Calculated properties

- monoclinic Ba-In-Sn compound BaIn2Sn4 (#9): DFT-PBE theoretical least direct gap 0.43 eV
- layered perovskite calcium pyroniobate (#4): hybrid DFT (HSE06) theoretical least direct gap 4.59 eV
- orthorhombic strontium chromium telluride SrCrTe2 (#63): r2SCAN+rVV10 theoretical least direct gap 0.93 eV
- orthorhombic magnesium zinc tungsten nitride Mg2ZnWN4 (#31): hybrid DFT (HSE06) theoretical least direct gap 4.45 eV, theoretical band gap with spin-orbit coupling 4.33 eV